First-principles data

Formula	Space group	Case	Functional	Median phonon MFP for thermal transport [nm]	Median v<sub>g</sub> (heat carriers) [km/s]	κ-weighted median phonon relaxation time [ps]
Ni2HfSnO6	R3	at 300 K	r2SCAN+U	140	3.2	29
ordered W<sub>0.5</sub>Mo<sub>0.5</sub>Se<sub>1.5</sub>S<sub>0.5</sub>	P3m1, no. 156	at a temperature of 300 K	r2SCAN+rVV10	200	2.8	53
CrTeS	F-43m	at 600 K	r²SCAN	8.1	1.4	5.3
ZnRu2O6	P321	at 300 K	r²SCAN	82	3.8	22